compound; space group; method; maximum principal index of refraction at λ = 1550 nm
YAgZnTe3; R3m; r2SCAN with the gap of HSE06, with independent particles; 2.90